Formula & Symmetry & Case & experimental value & Method & Remark & Result \\
\hline
orthorhombic Ag2 Ca6 In1 & Immm & - & - & r2SCAN & metallic, and in good metals electrons carry most of the heat & B/G ratio 1.78; longitudinal sound velocity 3.83 km s⁻¹; transverse sound velocity 2.17 km s⁻¹; average sound velocity 2.42 km s⁻¹; Debye temperature (Θ$_D$) 228 K; minimal lattice thermal conductivity (k$_{min}$) 0.46 W m-1 K-1 \\
monoclinic Li$_3$BN$_2$ & - & Co$_{Li}$ defect, site 4e at 0.24 0.21 0.31 & - & r2SCAN with HSE06 band edges & - & (+/2+) level's depth below the conduction band minimum 4.39 eV; (0/+) level relative to the valence band maximum 2.57 eV; (0/+) level's depth below the conduction band minimum 2.13 eV; (-/0) level relative to the valence band maximum 3.40 eV; (-/0) level's depth below the conduction band minimum 1.30 eV \\
CdTe(001) contacted by In & - & - & In on CdTe: Schottky barrier for electrons 0.69 eV (300 K, n-type, highest reported value) & r2SCAN with HSE06 band edges & this method failed a lab check: a barrier's change between two contacts on one III–V crystal; this method failed a lab check: a barrier's change between two nitrides or other such compounds on Si or Ge & Schottky barrier height for electrons 0.23 eV; Schottky barrier height for holes 1.02 eV \\
Bi12GeO20 & I23 & - & bulk modulus 63.3 GPa & r2SCAN & - & incompressibility 62 GPa \\
rhombohedral Br8 Na1 Pu3 & R$\bar{3}$m & - & - & HSE06 & - & calculated bandgap E$_g$ for a single spin orientation 5.68 eV \\
tetragonal Am1 Fe2 O5 Ra1 & P4/nmm & - & - & r2SCAN+U shifted to the HSE06 gap & - & n$_o$(589 nm) 2.29; c-axis refractive index at 589 nm 2.25 \\
cubic As1 Rh1 Ti1 & F$\bar{4}$3m & - & - & HSE06 & - & polycrystalline longitudinal sound velocity 5.946 km s⁻¹; transverse wave speed c$_T$ in a polycrystalline solid 2.945 km s⁻¹; Debye temperature from elastic constants 386.9 K \\
trigonal Li4 S1 Se3 & P3m1 & +5.4% shear strain between [0001] and [11-20] & - & HSE06 & - & lowest zone-centre optic mode frequency (negative when imaginary) 12.45 cm⁻¹ \\